Calculated properties

Mn12Tm in I-4m2, #119, dilute Ta solute
functional: r²SCAN
remark: it replaces Mn; 4f moments left out
solution energy E_sol at solute saturation: 0.59 eV
ΔV: -1.4 Å³ per solute atom
solute magnetic moment: 0.4 Bohr magnetons

FeRh6Pt5 in Immm
functional: r²SCAN
PDOS(EF) of iron 3d orbitals per eV per atom of Fe: 0.45
PDOS(EF) of rhodium 4d orbitals per eV per atom of Rh: 1.44
PDOS(EF) of platinum 5d orbitals per eV per atom of Pt: 0.98

LaTaO6Te in P-1, #2
functional: r²SCAN
hole effective mass at 7° from the normal to the ab plane: 3.5 m_0
hole eff. mass (20° from [1−10]): 29 m_0

Ga2In3F9 in R-3c, #167
functional: r²SCAN
ab-plane effective electron mass: 0.46 m_0
c-axis electron effective mass: 0.82 m_0

PdBa3NaO6 in R-3c, #167
functional: r²SCAN
enthalpy of formation: -2.06 eV atom⁻¹

Nb2Ge in P4/nmm, #129
functional: r²SCAN
calculated energy gap: 0.00 eV
experiment: Nb2Ge (phase not stated): band gap 0 eV (a metal, no gap)

Ba(BF4)2 in C2/m, holes
functional: r²SCAN + spin-orbit coupling
remark: The holes are so heavy that they may hop rather than move in bands, which the calculation assumes
peak relaxation-time-normalized power factor at 300 K: 6.5 ×10¹⁰ W/(m K² s)
peak relaxation-time-normalized power factor at 600 K: 7.8 ×10¹⁰ W/(m K² s)
peak relaxation-time-normalized power factor at 900 K: 8.8 ×10¹⁰ W/(m K² s)

fischesserite AuAg3Se2, selenium interstitial, defect formation energy minimized over growth conditions
functional: r²SCAN with HSE06 band edges
remark: further charges may be stable
defect formation energy with EF halfway between the VBM and CBM: 1.10 eV